Computed values

crystal & space group & theory & unit cell volume (24 atoms) [Å³] \\
\hline
BaLaPt4 & F-43m & PBEsol & 476.2 \\